Ce<sub>3</sub>AsS<sub>3</sub> [P2<sub>1</sub>3], (100) face; DFT-r2SCAN; adsorption energy of whole NH3 in r2SCAN: -0.92 eV